Calculated properties

We ran r2SCAN+rVV10 on Pd3Au3Te8 (R-3m) and found that its energy above the convex hull is 85 meV per atom, its cohesive energy per atom is 3.36 eV per atom, its N(EF) is 0.59 per eV per atom, its band value of the electronic specific heat coefficient is 19.6 mJ/(mol K²), its density is 8.61 g/cm3 and its formation energy with SOC is -0.159 eV per atom.
When Hf4TiRh3 (Pmmm) is calculated with r2SCAN meta-GGA, the energy above the convex hull is 49 meV per atom, the cohesive energy per atom is 6.48 eV per atom, the N(EF) is 0.66 per eV per atom, the band value of the electronic specific heat coefficient is 12.40 mJ/(mol K²), the density is 12.55 g/cm3 and the formation energy with SOC is -0.681 eV per atom.
We ran r2SCAN meta-GGA on LuCoGe (Pnma) and found that its energy above the convex hull is 0.0 meV per atom, its cohesive energy per atom is 4.95 eV per atom, its N(EF) is 0.36 per eV per atom, its band value of the electronic specific heat coefficient is 2.55 mJ/(mol K²) and its density is 10.18 g/cm3.
When V4Mo3Pt (P4/mmm) is calculated with r2SCAN meta-GGA, the energy above the convex hull is 33 meV per atom, the cohesive energy per atom is 5.42 eV per atom, the N(EF) is 0.65 per eV per atom, the band value of the electronic specific heat coefficient is 12.32 mJ/(mol K²), the density is 10.02 g/cm3 and the formation energy with SOC is -0.271 eV per atom.